DFT results

## stannite Cu2CdSnTe4
r2SCAN+rVV10 results
calculated least direct gap slope with log volume: -2.75 eV
hydrostatic bulk modulus: 51.7 GPa

## CsNdP4O12 in P2_1
DFT (r2SCAN) results
remark: 4f levels left out
calculated least direct gap slope with log volume: -2.03 eV
hydrostatic bulk modulus: 50.3 GPa

## CuAlGeSe4 in I-4
DFT (r2SCAN) results
calculated least direct gap slope with log volume: -2.84 eV
hydrostatic bulk modulus: 45.3 GPa